DFT results

formula; space group; theory; unit cell volume [Å³]; number of atoms in the cell; volume per atom [Å³]
Al3 As3 Ga3 P2 Sb1; Cm; DFT (r2SCAN); 550.0; 24; 22.92